Computed values

| Formula | Symmetry | System | Method | γ [mJ/(mol K²)] | expt. |
|---|---|---|---|---|---|
| 1T-NbSe2 | P-3m1 | +2.4% uniaxial strain along [1-100] | PBEsol+DMFT | 5.187 | unstrained NbSe2 (P63/mmc): Sommerfeld coefficient 20.49 mJ/(mol K²) |
| Ti3Te2Se | R32 | - | PBEsol+DMFT | 3.372 | - |